First-principles data

LaYAl2O6 (No. 121) / SevenNet-l3i5 (machine-learned potential) / unit cell volume (Z = 2) 215.5 Å³